Simulation summary

monoclinic Li2SnS3 (space group C2/c), (1 3 -3) slab, Li2SnS3 termination above Li2SnS3, from the bulk band edges by HSE06 → surface ionization potential 6.42 eV
rhombohedral CdHg2Zn2Te5 (space group R3m), (0 1 0) slab, 4.5-Å-thick slab by PBEsol → surface ionization potential 5.24 eV
monoclinic Pb5CdSe6 (space group C2/m), (0 1 0) slab, 19.1-Å-thick slab by BLYP → surface ionization potential 4.33 eV
AlP3, (10-11)-cut slab, ~10 Å thick, outermost Al replaced by In by PBEsol → ionization potential 4.07 eV
orthorhombic Ag2GeTe2S (space group Cmc21), (1 1 0) slab, GeTeS termination above Ag, from the bulk band edges by HSE06 → surface ionization potential 5.47 eV
beta-silver gallium oxide, (1 0 0) slab, O termination above Ga, AgO and AgGaO, from the bulk band edges by HSE06 → surface ionization potential 7.15 eV
monoclinic SrZn2F6 (space group C2/m), (2 0 -1) slab, F termination above Zn, from the bulk band edges by r2SCAN → surface ionization potential 8.16 eV
Nd2Te3 (space group Pnma), (101) surface, ending in Te over Te and Te, from the bulk band edges by HSE06 (remark: 4f levels left out) → surface ionization potential 5.54 eV
monoclinic WSi2O6 (space group C2/c), (1 1 0) slab, O termination above WO, from the bulk band edges by r2SCAN+U → surface ionization potential 5.44 eV
monoclinic Ga4AlN3P2 (space group C2), (1 0 0) slab, 3.8-Å-thick slab by HSE06 → surface ionization potential 4.97 eV
K2NiF4-type rubidium tetrachlorocadmate, (1 1 0) slab, a half layer of Cl termination above Rb2CdCl2, from the bulk band edges by HSE06 → surface ionization potential 8.01 eV
scheelite-type calcium molybdate, (1 1 2) slab, O termination above O, from the bulk band edges by HSE06 → surface ionization potential 8.52 eV